DFT results

LaMo2O6 in P-31m
functional: r2SCAN meta-GGA
unit cell volume (Z = 1): 124.1 Å³

C6H6N2OS2 in P21
functional: r²SCAN+D3(BJ)
unit cell volume: 381.2 Å³
number of atoms in the cell: 34
volume per atom: 11.21 Å³

Co2PtNi2Al5 in I4mm
functional: GGA-PBEsol
unit cell volume (40 atoms): 483.4 Å³

Al2BiSbTe4 in P2/m
functional: HSEsol
unit cell volume (8 atoms): 215.1 Å³

BaCdSnTe4 in Ama2
functional: r²SCAN+rVV10
unit cell volume (28 atoms): 1072 Å³
volume per atom: 38.28 Å³

V5Mn2Zn3 in Pmmm
functional: r2SCAN meta-GGA
unit cell volume: 274.6 Å³
number of formula units Z: 2

K3YNb2O8 in P-3m1
functional: GGA-PBEsol
unit cell volume: 243.2 Å³
number of atoms in the cell: 14
volume per atom: 17.37 Å³

InAl3As3P in Pm
functional: r2SCAN meta-GGA
unit cell volume: 188.1 Å³
number of formula units Z: 1

Ti3NiZn2 in P4mm
functional: r²SCAN+rVV10
unit cell volume (Z = 1): 87.06 Å³

Ti2Sn3O10 in P42/mnm
functional: GGA-PBE
unit cell volume: 354.3 Å³
number of formula units Z: 2

La2O2Se in P-3m1
functional: GGA-PBE
unit cell volume: 105.6 Å³
number of atoms in the cell: 5

Mg2TiTaN4 in P2/m
functional: GGA-PBEsol
unit cell volume (Z = 1): 80.02 Å³

Cr2Co2NiPt3 in Fmmm
functional: HSE06 hybrid DFT
remark: doubtful: the cell isn't fully relaxed
unit cell volume (Z = 4): 452.3 Å³

ScAlO3 perovskite in Pnma
functional: r2SCAN meta-GGA
unit cell volume: 185.6 Å³
number of formula units Z: 4

Zr4FeGa in P4/mcc
functional: r2SCAN meta-GGA
unit cell volume: 237.2 Å³
number of formula units Z: 2

PdPt3Ge2 in Pmc21
functional: GGA-PBEsol
unit cell volume (Z = 2): 183.2 Å³
volume per atom: 15.27 Å³

ZrCr6Ge6 in P6/mmm
functional: GGA-PBEsol
unit cell volume (Z = 1): 176.6 Å³

Li3MgNiO2F3 in P4/nmm
functional: r2SCAN meta-GGA
unit cell volume: 171.6 Å³
number of atoms in the cell: 20

Cd2Sn3O8 in C2/m
functional: HSE06 hybrid DFT
unit cell volume (Z = 2): 354.5 Å³

BaCaPBr in R3m
functional: r2SCAN meta-GGA
unit cell volume (hexagonal axes, Z = 3): 386.2 Å³
volume per atom: 32.19 Å³

Li3ScBr6 in C2
functional: r2SCAN meta-GGA
unit cell volume: 502.0 Å³
number of formula units Z: 2

Ba2CdAs2 in Cmc21
functional: HSE06 hybrid DFT
unit cell volume (Z = 4): 656.4 Å³

Pb2SbBr in P3m1
functional: PET-MAD-S 1.6 (machine-learned potential)
unit cell volume: 154.5 Å³
number of atoms in the cell: 4

wurtzite-stannite Cu2CdGeS4
functional: PET-OMAD-S (machine-learned potential)
unit cell volume (Z = 2): 309.4 Å³

Hg2SnSiP4 in I-4
functional: r2SCAN meta-GGA
unit cell volume: 371.7 Å³
number of formula units Z: 2
volume per atom: 23.23 Å³

Mg3WO6 in P21/c
functional: r²SCANh
unit cell volume: 202.4 Å³
number of formula units Z: 2

La2AlGa in Amm2
functional: MS0
unit cell volume: 226.7 Å³
number of atoms in the cell: 8

LuMg2Ir in Cmcm
functional: r2SCAN meta-GGA
unit cell volume: 330.2 Å³
number of formula units Z: 4

Sb2SSeTe in R3m
functional: PET-MAD-S 1.6+D3(BJ) (machine-learned potential)
unit cell volume (hexagonal axes, 15 atoms): 417.9 Å³

HfTiRuN3 in P3m1
functional: PET-OMAD-S (machine-learned potential)
unit cell volume: 60.34 Å³
number of atoms in the cell: 6
volume per atom: 10.06 Å³

ScW2Mo in P4/nmm
functional: GGA-PBEsol
unit cell volume: 137.8 Å³
number of formula units Z: 2

Ca4Pd4LiZn in C2/m
functional: r2SCAN meta-GGA
unit cell volume (20 atoms): 427.9 Å³